DFT results

When AlAu2La in Pnma is calculated with r2SCAN meta-GGA, the ħω_p (intraband, unscreened) is 2.73 eV, the lowest bare plasma energy over all polarisations is 2.65 eV, the lowest volume plasmon energy Ep is 12.24 eV, the plasmonic figure of merit −ε′/ε″ at 633 nm is 0.17, the solar absorptance at zero transmittance is 40 % and the daylight transmittance of a 10 nm film is 25 %.
We ran PET-OMat-S (machine-learned potential) on SnNi4Lu in Cmmm and found that its bulk modulus is 138 GPa.